First-principles data

La4RuZn2 (C2/m) by DFT-r2SCAN → resistivity times mean free path along worst axis 19.8 ×10⁻¹⁶ Ω m²